Computed values

Ba6PdPtAu (P-31c) / r2SCAN / elastic stiffness constant C11 33.8 GPa / elastic stiffness constant C12 14.8 GPa / elastic stiffness constant C13 13.5 GPa / elastic stiffness constant C33 32.1 GPa / elastic stiffness constant C44 9.6 GPa / elastic stiffness constant C15 0.3 GPa
Mg2Al2Se3S2 (P-3m1) / r2SCAN+rVV10 / elastic stiffness constant C11 109 GPa / elastic stiffness constant C12 35.6 GPa / elastic stiffness constant C13 14.5 GPa / elastic stiffness constant C33 54.7 GPa / elastic stiffness constant C44 13.3 GPa / elastic stiffness constant C14 1.3 GPa